diyttrium carbide (space group P-3m1)
functional: DFT-r2SCAN
⟨μ_spin(Y)⟩ including induced moments: 0.19 μB

TaVPd4 (space group Pmmm)
functional: DFT-r2SCAN
⟨μ_spin(V)⟩ including induced moments: 1.79 μB

Bi2CoTiO6 (space group P21/c)
functional: r2SCAN+U
⟨μ_spin(Co)⟩ including induced moments: 3 μB

NaLiTcF6 (space group P-31c)
functional: DFT-r2SCAN
⟨μ_spin(Tc)⟩ including induced moments: 3 μB

Ho2Ru2O7 pyrochlore
functional: DFT-r2SCAN
⟨μ_spin(Ru)⟩ including induced moments: 1.86 μB

Na3NiCr3S8 (space group R-3m)
functional: DFT-r2SCAN
⟨μ_spin(Cr)⟩ including induced moments: 3 μB

Na2NiAlO4 (space group P2/m)
functional: r2SCAN+U
⟨μ_spin(Ni)⟩ including induced moments: 1 μB

Pd3VTe4 (space group P-43m)
functional: DFT-r2SCAN
⟨μ_spin(V)⟩ including induced moments: 1.54 μB